With r2SCAN with HSE06 band edges, we obtain for RuB2 on c-BN(110) (remark: this method failed its lab check) a Schottky barrier to the conduction band of 2.93 eV and a Schottky barrier to the valence band of 2.85 eV.